| formula | symmetry | functional | result |
|---|---|---|---|
| stannite Cu2CdSiTe4 | - | HSE06 hybrid DFT | volume of the conventional unit cell 451.7 Å³; number of formula units Z 2 |
| Cd3Hg3S2Se4 | P3m1 | rev-vdW-DF2 | volume of the conventional unit cell 345.1 Å³; number of formula units Z 1 |
| ScInPbCl6 | P312 | r²SCANh | volume of the conventional unit cell 288.4 Å³; number of formula units Z 1; volume per atom 32.04 Å³ |
| face-centered cubic Ac | - | r2SCAN meta-GGA | volume of the conventional unit cell (4 atoms) 185.0 Å³ |
| LuS2 | C2/m | r2SCAN meta-GGA | volume of the conventional unit cell (Z = 4) 259.3 Å³ |
| Li7NbO6 | R3 | HSE06 hybrid DFT | volume of the conventional unit cell (hexagonal axes) 382.2 Å³; number of formula units Z 3 |
| FeRu4ZnGa2 | P4/mmm | r2SCAN meta-GGA | volume of the conventional unit cell 106.2 Å³; number of formula units Z 1 |
| NaScP2O7 | C2 | HSE06 hybrid DFT | volume of the conventional unit cell (Z = 2) 260.0 Å³; volume per atom 11.82 Å³ |